Simulation summary

Q: What does DFT (r2SCAN) give for LiSr4Si4N8F in P4nc?
A: The constant-volume heat capacity (Cv, 50 K) is 45 J/(mol K), the constant-volume heat capacity (Cv, 100 K) is 128 J/(mol K), the constant-volume heat capacity (Cv, 200 K) is 245 J/(mol K), the constant-volume heat capacity (Cv, 298 K) is 313 J/(mol K), the constant-volume heat capacity (Cv, 600 K) is 400 J/(mol K) and the constant-volume heat capacity (Cv, 1000 K) is 428 J/(mol K).

Q: What does DFT (r2SCAN) give for T2-MgAl2C2 in P-3m1?
A: The constant-volume heat capacity (Cv, 50 K) is 5.0 J/(mol K), the constant-volume heat capacity (Cv, 100 K) is 24.5 J/(mol K), the constant-volume heat capacity (Cv, 200 K) is 63.0 J/(mol K), the constant-volume heat capacity (Cv, 298 K) is 86.5 J/(mol K), the constant-volume heat capacity (Cv, 600 K) is 112.5 J/(mol K) and the constant-volume heat capacity (Cv, 1000 K) is 120.0 J/(mol K).

Task: estimate the DFT (r2SCAN) result for SrGeOS in Pbcm.
Answer: constant-volume heat capacity (Cv, 50 K) 23.6 J/(mol K), constant-volume heat capacity (Cv, 100 K) 52.0 J/(mol K), constant-volume heat capacity (Cv, 200 K) 78.8 J/(mol K), constant-volume heat capacity (Cv, 298 K) 88.4 J/(mol K), constant-volume heat capacity (Cv, 600 K) 96.4 J/(mol K) and constant-volume heat capacity (Cv, 1000 K) 98.4 J/(mol K)

Task: estimate the DFT (r2SCAN) result for silver copper sulfide (AgCuS) in Cmcm.
Answer: constant-volume heat capacity (Cv, 50 K) 33.0 J/(mol K), constant-volume heat capacity (Cv, 100 K) 50.4 J/(mol K), constant-volume heat capacity (Cv, 200 K) 65.4 J/(mol K), constant-volume heat capacity (Cv, 298 K) 70.2 J/(mol K), constant-volume heat capacity (Cv, 600 K) 73.5 J/(mol K) and constant-volume heat capacity (Cv, 1000 K) 74.4 J/(mol K)

Q: What does DFT (r2SCAN) give for KBPO4F in Cc?
A: The constant-volume heat capacity (Cv, 50 K) is 25.6 J/(mol K), the constant-volume heat capacity (Cv, 100 K) is 55.2 J/(mol K), the constant-volume heat capacity (Cv, 200 K) is 95.2 J/(mol K), the constant-volume heat capacity (Cv, 298 K) is 123.2 J/(mol K), the constant-volume heat capacity (Cv, 600 K) is 168.0 J/(mol K) and the constant-volume heat capacity (Cv, 1000 K) is 186.4 J/(mol K).

Q: What does r²SCAN+rVV10 give for AgMgInSe3 in Cm?
A: The constant-volume heat capacity (Cv, 50 K) is 60.6 J/(mol K), the constant-volume heat capacity (Cv, 100 K) is 102.6 J/(mol K), the constant-volume heat capacity (Cv, 200 K) is 133.2 J/(mol K), the constant-volume heat capacity (Cv, 298 K) is 141.6 J/(mol K), the constant-volume heat capacity (Cv, 600 K) is 147.6 J/(mol K) and the constant-volume heat capacity (Cv, 1000 K) is 148.8 J/(mol K).

Q: What does DFT (r2SCAN) give for Li3AlMo2O6(AsO4)2 in P-1?
A: The constant-volume heat capacity (Cv, 50 K) is 46 J/(mol K), the constant-volume heat capacity (Cv, 100 K) is 152 J/(mol K), the constant-volume heat capacity (Cv, 200 K) is 306 J/(mol K), the constant-volume heat capacity (Cv, 298 K) is 392 J/(mol K), the constant-volume heat capacity (Cv, 600 K) is 495 J/(mol K) and the constant-volume heat capacity (Cv, 1000 K) is 528 J/(mol K).

Q: What does r²SCAN+U give for Cu2NiO2 in C2/c?
A: The constant-volume heat capacity (Cv, 50 K) is 29.0 J/(mol K), the constant-volume heat capacity (Cv, 100 K) is 55.5 J/(mol K), the constant-volume heat capacity (Cv, 200 K) is 85.0 J/(mol K), the constant-volume heat capacity (Cv, 298 K) is 101.0 J/(mol K), the constant-volume heat capacity (Cv, 600 K) is 117.5 J/(mol K) and the constant-volume heat capacity (Cv, 1000 K) is 122.0 J/(mol K).

Task: estimate the DFT (r2SCAN) result for kullerudite (nickel diselenide) (NiSe2).
Answer: constant-volume heat capacity (Cv, 50 K) 20.4 J/(mol K), constant-volume heat capacity (Cv, 100 K) 48.9 J/(mol K), constant-volume heat capacity (Cv, 200 K) 66.6 J/(mol K), constant-volume heat capacity (Cv, 298 K) 70.8 J/(mol K), constant-volume heat capacity (Cv, 600 K) 73.8 J/(mol K) and constant-volume heat capacity (Cv, 1000 K) 74.4 J/(mol K)
Experimentally, NiSe2 (Pa-3) has a heat capacity of 74.5 J/(mol K) (298 K).

Q: What does DFT (r2SCAN) give for cesium triborate (CsB3O5) in P2_12_12_1?
A: The constant-volume heat capacity (Cv, 50 K) is 34.2 J/(mol K), the constant-volume heat capacity (Cv, 100 K) is 56.7 J/(mol K), the constant-volume heat capacity (Cv, 200 K) is 91.8 J/(mol K), the constant-volume heat capacity (Cv, 298 K) is 122.4 J/(mol K), the constant-volume heat capacity (Cv, 600 K) is 178.2 J/(mol K) and the constant-volume heat capacity (Cv, 1000 K) is 204.3 J/(mol K).

Q: What does DFT (r2SCAN) give for Y4ZrN5 in I4/m?
A: The constant-volume heat capacity (Cv, 50 K) is 24 J/(mol K), the constant-volume heat capacity (Cv, 100 K) is 83 J/(mol K), the constant-volume heat capacity (Cv, 200 K) is 166 J/(mol K), the constant-volume heat capacity (Cv, 298 K) is 204 J/(mol K), the constant-volume heat capacity (Cv, 600 K) is 236 J/(mol K) and the constant-volume heat capacity (Cv, 1000 K) is 245 J/(mol K).

Task: estimate the r²SCAN+rVV10 result for Zr5Te6 in P-3m1.
Answer: constant-volume heat capacity (Cv, 50 K) 104 J/(mol K), constant-volume heat capacity (Cv, 100 K) 200 J/(mol K), constant-volume heat capacity (Cv, 200 K) 252 J/(mol K), constant-volume heat capacity (Cv, 298 K) 264 J/(mol K), constant-volume heat capacity (Cv, 600 K) 272 J/(mol K) and constant-volume heat capacity (Cv, 1000 K) 274 J/(mol K)

Task: estimate the DFT (r2SCAN) result for α-pentatantalum trisilicide (Ta5Si3) in I4/mcm.
Answer: constant-volume heat capacity (Cv, 50 K) 45.6 J/(mol K), constant-volume heat capacity (Cv, 100 K) 106.4 J/(mol K), constant-volume heat capacity (Cv, 200 K) 160.0 J/(mol K), constant-volume heat capacity (Cv, 298 K) 179.2 J/(mol K), constant-volume heat capacity (Cv, 600 K) 194.4 J/(mol K) and constant-volume heat capacity (Cv, 1000 K) 197.6 J/(mol K)
Experiment gives Ta5Si3 (I4/mcm) a heat capacity of 181.34 J/(mol K) (298.15 K).

Task: estimate the r²SCAN+rVV10 result for HfNCl in R-3m.
Answer: constant-volume heat capacity (Cv, 50 K) 11.7 J/(mol K), constant-volume heat capacity (Cv, 100 K) 31.5 J/(mol K), constant-volume heat capacity (Cv, 200 K) 50.4 J/(mol K), constant-volume heat capacity (Cv, 298 K) 60.0 J/(mol K), constant-volume heat capacity (Cv, 600 K) 70.2 J/(mol K) and constant-volume heat capacity (Cv, 1000 K) 72.9 J/(mol K)

Task: estimate the DFT (r2SCAN) result for Sr4GeN4 in P21/c.
Answer: constant-volume heat capacity (Cv, 50 K) 45.9 J/(mol K), constant-volume heat capacity (Cv, 100 K) 103.5 J/(mol K), constant-volume heat capacity (Cv, 200 K) 163.8 J/(mol K), constant-volume heat capacity (Cv, 298 K) 190.8 J/(mol K), constant-volume heat capacity (Cv, 600 K) 214.2 J/(mol K) and constant-volume heat capacity (Cv, 1000 K) 220.5 J/(mol K)

Task: estimate the DFT (r2SCAN) result for KLiS in P4/nmm.
Answer: constant-volume heat capacity (Cv, 50 K) 16.2 J/(mol K), constant-volume heat capacity (Cv, 100 K) 39.6 J/(mol K), constant-volume heat capacity (Cv, 200 K) 60.6 J/(mol K), constant-volume heat capacity (Cv, 298 K) 67.8 J/(mol K), constant-volume heat capacity (Cv, 600 K) 72.9 J/(mol K) and constant-volume heat capacity (Cv, 1000 K) 74.1 J/(mol K)

Q: What does r²SCAN+rVV10 give for BaSiAs2 in I-42d?
A: The constant-volume heat capacity (Cv, 50 K) is 37.2 J/(mol K), the constant-volume heat capacity (Cv, 100 K) is 63.2 J/(mol K), the constant-volume heat capacity (Cv, 200 K) is 84.8 J/(mol K), the constant-volume heat capacity (Cv, 298 K) is 92.0 J/(mol K), the constant-volume heat capacity (Cv, 600 K) is 97.6 J/(mol K) and the constant-volume heat capacity (Cv, 1000 K) is 99.2 J/(mol K).

Task: estimate the DFT (r2SCAN) result for Bi3Ga5O12 in Ia-3d.
Answer: constant-volume heat capacity (Cv, 50 K) 76 J/(mol K), constant-volume heat capacity (Cv, 100 K) 178 J/(mol K), constant-volume heat capacity (Cv, 200 K) 324 J/(mol K), constant-volume heat capacity (Cv, 298 K) 396 J/(mol K), constant-volume heat capacity (Cv, 600 K) 468 J/(mol K) and constant-volume heat capacity (Cv, 1000 K) 488 J/(mol K)

Task: estimate the DFT (r2SCAN) result for Bi2IrO6 in Pc.
Answer: constant-volume heat capacity (Cv, 50 K) 43.2 J/(mol K), constant-volume heat capacity (Cv, 100 K) 89.1 J/(mol K), constant-volume heat capacity (Cv, 200 K) 151.2 J/(mol K), constant-volume heat capacity (Cv, 298 K) 181.8 J/(mol K), constant-volume heat capacity (Cv, 600 K) 211.5 J/(mol K) and constant-volume heat capacity (Cv, 1000 K) 219.6 J/(mol K)

Task: estimate the DFT (r2SCAN) result for ScSi4B18C in C2/m.
Answer: constant-volume heat capacity (Cv, 50 K) 14 J/(mol K), constant-volume heat capacity (Cv, 100 K) 58 J/(mol K), constant-volume heat capacity (Cv, 200 K) 180 J/(mol K), constant-volume heat capacity (Cv, 298 K) 302 J/(mol K), constant-volume heat capacity (Cv, 600 K) 487 J/(mol K) and constant-volume heat capacity (Cv, 1000 K) 554 J/(mol K)

Q: What does r²SCAN+rVV10 give for Sb2Se2S in R-3m?
A: The constant-volume heat capacity (Cv, 50 K) is 56.5 J/(mol K), the constant-volume heat capacity (Cv, 100 K) is 96.5 J/(mol K), the constant-volume heat capacity (Cv, 200 K) is 116.0 J/(mol K), the constant-volume heat capacity (Cv, 298 K) is 120.5 J/(mol K), the constant-volume heat capacity (Cv, 600 K) is 123.5 J/(mol K) and the constant-volume heat capacity (Cv, 1000 K) is 124.5 J/(mol K).

Q: What does r²SCAN+U give for BaSm2NiO5 in Immm?
A: The constant-volume heat capacity (Cv, 50 K) is 43.2 J/(mol K), the constant-volume heat capacity (Cv, 100 K) is 98.1 J/(mol K), the constant-volume heat capacity (Cv, 200 K) is 162.0 J/(mol K), the constant-volume heat capacity (Cv, 298 K) is 189.9 J/(mol K), the constant-volume heat capacity (Cv, 600 K) is 214.2 J/(mol K) and the constant-volume heat capacity (Cv, 1000 K) is 220.5 J/(mol K).

Task: estimate the DFT (r2SCAN) result for orthorhombic yttrium molybdate (Y2Mo3O12) in Pbcn.
Answer: constant-volume heat capacity (Cv, 50 K) 87 J/(mol K), constant-volume heat capacity (Cv, 100 K) 173 J/(mol K), constant-volume heat capacity (Cv, 200 K) 270 J/(mol K), constant-volume heat capacity (Cv, 298 K) 320 J/(mol K), constant-volume heat capacity (Cv, 600 K) 384 J/(mol K) and constant-volume heat capacity (Cv, 1000 K) 408 J/(mol K)

Q: What does r²SCAN+rVV10 give for germanium monosulfide (GeS) in P6_3mc?
A: The constant-volume heat capacity (Cv, 50 K) is 15.8 J/(mol K), the constant-volume heat capacity (Cv, 100 K) is 29.0 J/(mol K), the constant-volume heat capacity (Cv, 200 K) is 41.8 J/(mol K), the constant-volume heat capacity (Cv, 298 K) is 45.8 J/(mol K), the constant-volume heat capacity (Cv, 600 K) is 48.8 J/(mol K) and the constant-volume heat capacity (Cv, 1000 K) is 49.4 J/(mol K).
In experiments on GeS (Pnma), the heat capacity is 11.424 cal/(mol K) (298 K).

Q: What does DFT (r2SCAN) give for rubidium tetraperoxotantalate (Rb3Ta(O2)4) in I-42m?
A: The constant-volume heat capacity (Cv, 50 K) is 83 J/(mol K), the constant-volume heat capacity (Cv, 100 K) is 140 J/(mol K), the constant-volume heat capacity (Cv, 200 K) is 205 J/(mol K), the constant-volume heat capacity (Cv, 298 K) is 239 J/(mol K), the constant-volume heat capacity (Cv, 600 K) is 278 J/(mol K) and the constant-volume heat capacity (Cv, 1000 K) is 292 J/(mol K).

Q: What does DFT (r2SCAN) give for northupite (Na3Mg(CO3)2Cl)?
A: The constant-volume heat capacity (Cv, 50 K) is 42 J/(mol K), the constant-volume heat capacity (Cv, 100 K) is 118 J/(mol K), the constant-volume heat capacity (Cv, 200 K) is 191 J/(mol K), the constant-volume heat capacity (Cv, 298 K) is 226 J/(mol K), the constant-volume heat capacity (Cv, 600 K) is 280 J/(mol K) and the constant-volume heat capacity (Cv, 1000 K) is 304 J/(mol K).

Q: What does DFT (r2SCAN) give for Na2CaP4O12 in P4/nbm?
A: The constant-volume heat capacity (Cv, 50 K) is 44 J/(mol K), the constant-volume heat capacity (Cv, 100 K) is 125 J/(mol K), the constant-volume heat capacity (Cv, 200 K) is 241 J/(mol K), the constant-volume heat capacity (Cv, 298 K) is 310 J/(mol K), the constant-volume heat capacity (Cv, 600 K) is 407 J/(mol K) and the constant-volume heat capacity (Cv, 1000 K) is 446 J/(mol K).

Q: What does DFT (r2SCAN) give for AuSn in P2_1/m?
A: The constant-volume heat capacity (Cv, 50 K) is 32.4 J/(mol K), the constant-volume heat capacity (Cv, 100 K) is 44.2 J/(mol K), the constant-volume heat capacity (Cv, 200 K) is 48.4 J/(mol K), the constant-volume heat capacity (Cv, 298 K) is 49.2 J/(mol K), the constant-volume heat capacity (Cv, 600 K) is 49.8 J/(mol K) and the constant-volume heat capacity (Cv, 1000 K) is 49.8 J/(mol K).
Measurements on AuSn (P63/mmc) find a heat capacity of 12.06 cal/(mol K) (298.15 K).

Q: What does r²SCAN+U give for CrGeVO6 in P4_2nm?
A: The constant-volume heat capacity (Cv, 50 K) is 10.8 J/(mol K), the constant-volume heat capacity (Cv, 100 K) is 45.0 J/(mol K), the constant-volume heat capacity (Cv, 200 K) is 116.1 J/(mol K), the constant-volume heat capacity (Cv, 298 K) is 158.4 J/(mol K), the constant-volume heat capacity (Cv, 600 K) is 203.4 J/(mol K) and the constant-volume heat capacity (Cv, 1000 K) is 216.9 J/(mol K).

Q: What does DFT (r2SCAN) give for scheelite yttrium lithium fluoride (LiYF4)?
A: The constant-volume heat capacity (Cv, 50 K) is 16.8 J/(mol K), the constant-volume heat capacity (Cv, 100 K) is 52.2 J/(mol K), the constant-volume heat capacity (Cv, 200 K) is 103.2 J/(mol K), the constant-volume heat capacity (Cv, 298 K) is 124.8 J/(mol K), the constant-volume heat capacity (Cv, 600 K) is 142.8 J/(mol K) and the constant-volume heat capacity (Cv, 1000 K) is 147.0 J/(mol K).
In the lab, it shows a heat capacity of 136 J/(mol K) (scheelite).

Q: What does DFT (r2SCAN) give for cubic cadmium peroxide (CdO2)?
A: The constant-volume heat capacity (Cv, 50 K) is 13.5 J/(mol K), the constant-volume heat capacity (Cv, 100 K) is 30.3 J/(mol K), the constant-volume heat capacity (Cv, 200 K) is 51.3 J/(mol K), the constant-volume heat capacity (Cv, 298 K) is 60.6 J/(mol K), the constant-volume heat capacity (Cv, 600 K) is 70.2 J/(mol K) and the constant-volume heat capacity (Cv, 1000 K) is 72.9 J/(mol K).

Task: estimate the DFT (r2SCAN) result for strontium diselenite (SrSe2O5) in P-1.
Answer: constant-volume heat capacity (Cv, 50 K) 39.2 J/(mol K), constant-volume heat capacity (Cv, 100 K) 84.0 J/(mol K), constant-volume heat capacity (Cv, 200 K) 131.2 J/(mol K), constant-volume heat capacity (Cv, 298 K) 156.0 J/(mol K), constant-volume heat capacity (Cv, 600 K) 184.8 J/(mol K) and constant-volume heat capacity (Cv, 1000 K) 193.6 J/(mol K)